Calculated properties

Task: estimate the TM result for chalcopyrite copper aluminum ditelluride.
Answer: calculated band-gap energy 1.42 eV
Measurements on it find a band gap of 2.06 eV.